DFT results

1. RaLaBr₄ (space group C2/c): r2SCAN+rVV10 light transmittance τv of a 10 nm layer 87 %, hyperbolic window width 0.77 eV, mean imaginary part of the interband dielectric function from 800 to 2500 nm 0.51
2. LiLa₂Se₃ (space group P-3m1): r2SCAN+rVV10 B0 49 GPa
3. TiVIr₂ (space group Cmcm): r²SCAN Ti 3d partial density of states at the Fermi level per eV per Ti atom 0.37, V 3d partial density of states at the Fermi level per eV per V atom 0.98, Ir 5d partial density of states at the Fermi level per eV per Ir atom 0.22
4. ZnV₂S₄ (space group Ima2): r²SCAN NV (300 K) 5.2e+20 cm⁻³, energy separation to the next valence band of the same spin 0.00 eV, separation of the valence-band edges of the two spin channels 0.58 eV
5. Al(OH)₂Br·2H₂O (space group C2/c): r2SCAN and r2SCAN+rVV10 ε∞ 2.44, ε_ion 2.47, index of refraction (n) 1.56, double refraction 0.058, reflectance R (hν < Eg) 0.048, electronic polarizability αe 9.98 Å³ per formula unit
6. Mg2Zn3Al (space group R-3m), -1.6% biaxial strain in the (0001) plane: GGA-PBEsol frequency of the lowest Γ-point optical mode (negative values denote imaginary frequencies) 76.51 cm^-1
7. Sc₃Nb (space group I4/mmm): r²SCAN hyperbolic window width 0.00 eV, mean imaginary part of the interband dielectric function from 800 to 2500 nm 51
8. Sc₆Ir₅Au (space group Cmmm): r²SCAN worst-axis resistivity scaling figure of merit ρ0 × λ 25.1 ×10⁻¹⁶ Ω m², transport spin polarization 27 %